Calculated properties

compound & space group & functional & E above hull [meV per atom] & cohesive energy of the solid [eV per atom] & density of states at the Fermi level [per eV per atom] & bare Sommerfeld coefficient [mJ/(mol K²)] & density ρ [g/cm3] \\
\hline
La₂Rh₃GaGe₄ & P4̄m2, tetragonal & r²SCAN & 57 & 5.09 & 0.53 & 12.4 & 8.27 \\
Pd₇In & Fm3̄m, cubic & r²SCAN & 13 & 4.13 & 1.35 & 25.44 & 11.59 \\